## trigonal WMoS4 (P-3m1, No. 164)
HSE06 + SOC results
conductivity-to-relaxation-time ratio (undoped, a direction, 900 K): 0.0029 ×10¹⁸ per Ω m s

## tetragonal Zn2OS (I-42d, No. 122), O-site vacancy
DD-RSH-CAM results
remark: further charges may be stable
(+2/0) defect level above the top of the valence band: 1.87 eV
(+2/0) defect level below the bottom of the conduction band: 1.47 eV

## TmCo12B6 (R-3m)
r2SCAN results
B0: 218 GPa

## orthorhombic Sc3Sb2Se (Immm, No. 71)
r2SCAN results
nearest-neighbour bond length d(Sc–Se): 2.81 Å
nearest-neighbour bond length d(Sc–Sb): 2.89 Å

## orthorhombic TiV14Cr (Cmmm, No. 65)
r2SCAN results
net magnetic moment μ: 0.15 μ_B/atom

## tetragonal Li2VO(SO4)2 (I4cm, No. 108)
r²SCAN+U and HSE06 results
highest LO frequency of the IR-active modes: 1346 cm⁻¹

## cubic strontium nickelate (SrNiO3) (Pm-3m, No. 221)
AM05+U results
remark: doubtful
volume: 11.0 Å³ per atom

## Cr2SnTeO8 (Cmmm)
r²SCAN+U and HSE06 results
highest LO frequency of the IR-active modes: 800 cm⁻¹